Computed values

Compound  Method  Distance between the nearest gold and gallium atoms [Å]
fluorite-type AuGa₂  DFT-r2SCAN  2.64